DFT results

[HSE06 with spin–orbit coupling] monoclinic Ba₄F₂O₃ (C2/m, #12), valence-band holes (remark: The holes are so heavy that they may hop rather than move in bands, which the calculation assumes): (S²σ/τ)_max at T = 300 K = 8.9 ×10¹⁰ W/(m K² s), (S²σ/τ)_max at T = 600 K = 11 ×10¹⁰ W/(m K² s), (S²σ/τ)_max at T = 900 K = 11 ×10¹⁰ W/(m K² s)